| crystal | space group | functional | remark | result |
|---|---|---|---|---|
| Y-Pd-Ga compound YPdGa2 | Cmcm, no. 63 | DFT-r2SCAN | - | total magnetization 0.00 μB per formula unit |
| rhodium silicide (Rh2Si) | Pnma, no. 62 | SCAN | - | magnetic moment per formula unit 0.00 μB |
| W-Rh-Co compound WRh2Co | Ama2, no. 40 | rev-vdW-DF2 | another spin order may be lower | magnetic moment per formula unit 0.69 μB |
| V-phase Ti4Ni4Si7 | - | DFT-r2SCAN | - | net magnetic moment 0.00 μB per formula unit |